Formula, Symmetry, System, Method, Remark, Result
Tl2CdF4, I4/mmm, -, LDA, doubtful, hole effective mass (harmonic mean over directions) 1.438 m_e
B₃AsO₆, C2/c, -, r2SCAN, -, minimum B–O interatomic distance 1.34 angstrom; minimum As–O interatomic distance 1.79 angstrom
Ag8ReP7N16, P-4, -, r2SCANh, -, magnetic moment 0.00 μ_B/atom
Zn₃Hg₃SeTe₅, Pmm2, -, Stillinger-Weber (force field), -, polycrystalline shear modulus in the Voigt-Reuss-Hill approximation 17.51 GPa; isotropic Young's modulus in the Voigt–Reuss–Hill (VRH) scheme 46.92 GPa; Voigt-Reuss-Hill Poisson ratio ν_VRH 0.340; aggregate compressional wave velocity V_P 3.209 km s⁻¹; transverse sound velocity v_t of the polycrystalline aggregate 1.582 km s⁻¹; θ_D from elastic constants 170.3 K
InWO₄, Cmmm, -, r2SCAN+U, -, pressure shift rate of the highest-frequency vibrational mode 5.4 cm-1/GPa; Grueneisen coefficient of the highest-lying vibrational mode 1.36; minimum of −∂ln ω_i/∂ln V over modes with ω_i ≥ 50 cm-1 -5.8; K_0 209 GPa
NiCoSb2S2, P21, -, r2SCAN, -, occupation n_5p per Sb atom 3.0; band center ε_5p − E_F of occupied Sb states -3.87 eV; occupation n_3p per S atom 4.6; band center ε_3p − E_F of occupied S states -4.52 eV
Pd₅Ag₂As, I4/mmm, "ε_biax = -2.25% in the (110) plane, all other strains zero", MACE-MPA-0 (machine-learned potential), doubtful: it relaxed to a cell whose proportions differ from the given one's by over 8%, E_strained − E_unstrained 15.45 meV per atom; avg. in-plane stress (+ = tension) -7.378 GPa
Tl₂CoTeO₇, Imma, -, r2SCAN+U, -, bulk modulus 152 GPa
YCuSeS, P3m1, -, r2SCAN shifted to the HSE06 gap, -, calculated blueshift of the absorption onset from the bandgap 0.59 eV; direct absorption onset at α = 10 μm⁻¹ 2.99 eV; direct contribution to the absorption coefficient at 589 nm 0.00 per μm; theoretical maximum power conversion efficiency of a 0.5 μm thick solar cell from direct absorption 5.4 %
AgBC₄N₄, P4̄3m, uniaxial [111] strain of +0.75%, HSE06+BSE, -, E_B of the lowest-lying direct exciton 1.866 eV; lowest dipole-allowed exciton energy 4.301 eV; n at 589 nm including e–h interaction 1.678
NbIr₃, P6₃/mmc, -, r2SCAN, -, color coordinate L* 80; color coordinate a* -1; CIELAB b* -3; chroma (C*_ab) 3
rutile TiO₂, P4₂/mnm, Ga substitutional on Ti neighboring a Mg substitutional on Ti, HSE06, sensitive to the host's soft mode; Ga_Ti–Mg_Ti(0) may not be converged, defect magnetic moment μ in the q = 0 state 1 Bohr magnetons
ZB GaAs, -, In substitutional on Ga neighboring a S substitutional on As, HSE06, shallow levels aren't counted, sole stable charge state q 1 e
CdZrN₂, I4₁/amd, -, WC, -, elastic stiffness constant C33 216.7 GPa; elastic stiffness constant C44 93.71 GPa; Voigt-Reuss-Hill Poisson ratio ν_VRH 0.298; aggregate compressional wave velocity V_P 6.387 km s⁻¹; transverse sound velocity v_t of the polycrystalline aggregate 3.424 km s⁻¹; θ_D from elastic constants 486.9 K
FrIF₄, I4/mcm, -, r2SCAN, -, V_zz at the Fr nucleus 5.28 ×10²¹ V/m²; electric field gradient asymmetry η at the francium nucleus 0.00; V_zz at the I nucleus -223 ×10²¹ V/m²; electric field gradient asymmetry η at the iodine nucleus 0.00; absolute value of the nuclear quadrupole coupling constant of iodine 3713 MHz; highest zero-field quadrupole resonance frequency of the I nuclei 1114 MHz
CdAs2, P41212, at 600 K, r2SCAN+rVV10, -, a-axis lattice thermal conductivity of a single 100 nm grain 1.1 W m⁻¹ K⁻¹; phonon thermal conductivity in the b direction inside one 100 nm grain 1.1 W m⁻¹ K⁻¹; intragrain lattice thermal conductivity along c for a grain size of 100 nm 1.0 W m⁻¹ K⁻¹
SrCaMgAsP, Cmc2₁, -, r2SCAN+rVV10, -, first moment of the normalized strontium partial phonon density of states 108 cm^-1; first moment of the normalized calcium partial phonon density of states 181 cm^-1; first moment of the normalized magnesium partial phonon density of states 251 cm^-1; first moment of the normalized arsenic partial phonon density of states 142 cm^-1; first moment of the normalized phosphorus partial phonon density of states 228 cm^-1
"melt-quenched amorphous Si₀.₁₁₄B₀.₈₈₆:H (12 at.% H, mass density 2.146 g cm⁻³)", -, -, r2SCAN+rVV10, a learned potential made the glass, "vibrational specific heat (harmonic, T = 500 K) 1.59 J g⁻¹ K⁻¹; vibrational specific heat (harmonic, T = 600 K) 1.73 J g⁻¹ K⁻¹"
Ag₆Mo₂O₇ClF₃, P3m1, hole carriers, HSE06 + spin-orbit coupling, -, thermopower at 900 K for a doping level of 1e+18 cm⁻³ 754 μV K⁻¹; thermopower at 900 K for a doping level of 1e+19 cm⁻³ 555 μV K⁻¹; thermopower at 900 K for a doping level of 1e+20 cm⁻³ 357 μV K⁻¹; thermopower at 900 K for a doping level of 1e+21 cm⁻³ 161 μV K⁻¹
Cd₂BeZnS₃Se, Pm, -, PET-OMAD-S (machine-learned potential), -, average volume per atom 21.1 Å³/atom
ordered Hf₀.₂₅Zr₀.₇₅Ru, Pmmm, -, r2SCAN, -, occupation n_5d per Hf atom 2.8; band center ε_5d − E_F of occupied Hf states -3.02 eV; occupation n_4d per Zr atom 2.9; band center ε_4d − E_F of occupied Zr states -3.00 eV; occupation n_4d per Ru atom 7.4; band center ε_4d − E_F of occupied Ru states -2.84 eV
MgRhAgIn, F4̄3m, -, r2SCAN, -, occupation n_4d per Rh atom 8.7; band center ε_4d − E_F of occupied Rh states -2.06 eV; occupation n_4d per Ag atom 9.8; band center ε_4d − E_F of occupied Ag states -5.65 eV; occupation n_5s per In atom 1.3; band center ε_5s − E_F of occupied In states -6.56 eV
URh₂Si₂, Fmmm, -, MACE-MPA-0 (machine-learned potential), -, enthalpy of formation -0.81 eV atom⁻¹
V3WMo, C2/m, -, r2SCAN, "metallic, and in good metals electrons carry most of the heat", ratio of bulk to shear moduli (K/G) 5.07; compressional wave velocity 5.38 km s⁻¹; S-wave velocity V_S 2.12 km s⁻¹; mean acoustic wave velocity 2.41 km s⁻¹; Debye temperature θ_D 296 K; amorphous limit of the lattice thermal conductivity 0.91 W m⁻¹ K⁻¹
CdZn₂S₃, Cc, -, r2SCAN, -, elastic shear modulus 28 GPa; modulus of elasticity 74 GPa
KCaVBr6, C2/c, -, r2SCAN+U+rVV10, -, V magnetic moment 1.86 Bohr magnetons
Rb2KScF6, P21/c, -, r2SCAN, -, average atomic basin volume of rubidium from Bader analysis 26.6 Å³; average atomic basin volume of potassium from Bader analysis 18.4 Å³; average atomic basin volume of scandium from Bader analysis 8.0 Å³; average atomic basin volume of fluorine from Bader analysis 17.1 Å³
Li₅TcN₄, Pmmn, -, r2SCAN, -, VB1–VB2 splitting 0.00 eV
CrPdFe₂Ni₂, Imm2, -, PBEsol, not the ground state; doubtful: two programs disagree under PBEsol, enthalpy of formation 0.08 eV atom⁻¹
ScPSe₃, R3̄, -, r2SCAN+rVV10, -, monolayer strain on release from the crystal -0.2 %; layer-to-layer distance in the crystal 6.49 angstrom; closest atomic contact between neighboring layers 3.81 angstrom
TaNbInC, P-6m2, "(11-20) surface, 7.9 Å film", HISS, -, WF 3.76 eV
CaBe₂Ge₂, P4/nmm, -, r2SCAN, "metallic, and in good metals electrons carry most of the heat", electronic part of the thermal conductivity at 300 K derived from the electrical resistivity via the W–F law 61 W m⁻¹ K⁻¹; ratio of bulk to shear moduli (K/G) 1.38; compressional wave velocity 6.07 km s⁻¹; S-wave velocity V_S 3.69 km s⁻¹; mean acoustic wave velocity 4.07 km s⁻¹; Debye temperature θ_D 483 K; amorphous limit of the lattice thermal conductivity 1.2 W m⁻¹ K⁻¹